{"compound": "Cu2Bi2O2SSe", "space_group": "P4mm, #99", "method": "r2SCAN+rVV10", "unit cell volume (8 atoms) [Å³]": 131.5}
{"compound": "LiYSTe", "space_group": "P3m1", "method": "mBEEF", "unit cell volume [Å³]": 106.2, "number of formula units Z": 1}
{"compound": "CdHgSe2", "space_group": "R-3m", "method": "DFT-PBEsol", "unit cell volume (hexagonal axes, 12 atoms) [Å³]": 271.2}
{"compound": "PbSrHf2O6", "space_group": "Fm-3m", "method": "DFT-PBEsol", "unit cell volume (40 atoms) [Å³]": 556.4}